ZrRuGa (space group P-62m) was studied in r2SCAN, where its mean ε2 over 800–2500 nm (interband only, no Drude term) equals 23.